Computed values

compound	space group	method	remark	total magnetic moment [μB per formula unit]
Cr1 F6 Tl1	R3̄	PBEsol+U	another spin order may be lower	3.00